Interstitial H in chalcopyrite CdSiAs2 (space group I-42d) was studied in r²SCAN with HSE06 band edges, where its transition level above valence band (+1/-1) equals 0.84 eV and its transition level below conduction band (+1/-1) equals 0.59 eV.
Within DD-RSH-CAM, Al on Ti's site in TiGe2O6 (space group C2/c) is found to have a transition level above valence band (+1/0) of 2.24 eV, a transition level below conduction band (+1/0) of 4.90 eV, a transition level above valence band (0/-1) of 2.69 eV and a transition level below conduction band (0/-1) of 4.45 eV.
Interstitial O in Sr2GeO4 (space group P21/c) was studied in r²SCAN with HSE06 band edges, where its transition level above valence band (+2/+1) equals 0.84 eV, its transition level below conduction band (+2/+1) equals 4.68 eV, its transition level above valence band (+1/0) equals 1.16 eV, its transition level below conduction band (+1/0) equals 4.36 eV, its transition level above valence band (0/-1) equals 2.58 eV and its transition level below conduction band (0/-1) equals 2.94 eV.
Within HSE06, Mg replacing Hf complexed with Ti replacing Hf (MgHf–TiHf) in polar orthorhombic hafnia (space group Pca2_1) is found to have a transition level above valence band (-2/-3) of 4.21 eV and a transition level below conduction band (-2/-3) of 1.88 eV.